1. trigonal Sn$_{3}$TiS$_{3}$Se$_{5}$ in P3m1, trigonal: r2SCAN+rVV10 unit-cell volume 290.1 Å³, number of formula units Z 1, volume per atom 24.17 Å³